Y5Ge (#62)
functional: r2SCAN
volume: 31 A^3/atom

AgLaSe2 (#6)
functional: r2SCAN+rVV10
electron DOS mass m_de: 0.46 m₀
effective density of states at the conduction band edge at room temperature: 7.8e+18 cm⁻³
energy separation to the next conduction band: 1.78 eV
m_h*: 0.59 m₀
m_dh*: 1.1 m₀
300 K effective density of valence-band states N_V: 2.9e+19 cm⁻³

PuMgN2 (#12)
functional: r2SCAN shifted to the HSE06 gap
real part of the refractive index at 589 nm with the electric field 34° off the a axis: 3.03
n (λ = 589 nm, E at 11° to c): 3.12
b-axis refractive index at 589 nm: 3.89

alpha-ThSi2-type LaSi2 (I41/amd)
functional: r2SCAN
plasma frequency: 5.0 eV
rms Fermi velocity √⟨v_F²⟩: 0.68 ×10⁶ m/s
electron–phonon coupling-weighted log-average phonon energy ħω_log: 20 meV
λ-weighted rms phonon frequency √⟨ω²⟩: 26 meV
product λ⟨ω²⟩ of electron-phonon coupling strength and mean-square phonon energy: 370 meV²
phonon energy ħω where cumulative λ(ω) reaches λ/2: 22 meV

CuSnP2O8 (#11)
functional: r2SCAN
distance between the nearest phosphorus and oxygen atoms: 1.50 Å
distance between the nearest copper and oxygen atoms: 1.88 Å
distance between the nearest tin and oxygen atoms: 2.01 Å

ZnTe
functional: r2SCAN+rVV10
E_f: -0.5 eV per atom
lab value: formation enthalpy = -28.1 kcal/mol (298 K)

Ag2PdMg3Y3 (#189)
functional: r2SCAN
compression modulus: 66 GPa

Mn3Te8 (#148)
functional: r2SCAN+rVV10
per-atom electron population of the occupied Mn(3d) states: 5.4
barycentre of the filled part of the Mn 3d band referenced to the Fermi energy: -3.63 eV
per-atom electron population of the occupied Te(5s) states: 1.9
barycentre of the filled part of the Te 5s band referenced to the Fermi energy: -11.42 eV
per-atom electron population of the occupied Te(5p) states: 4.4
barycentre of the filled part of the Te 5p band referenced to the Fermi energy: -3.05 eV